Computed values

According to DFT (r2SCAN), ScPt<sub>5</sub>In<sub>2</sub> intermetallic (space group I4/mmm, no. 139) (-0.75% biaxial strain in the (001) plane) has a calculated band-gap energy of 0.00 eV. According to HSEsol, TlCu15Ga16Te32 (space group P1) has a calculated band-gap energy of 1.35 eV.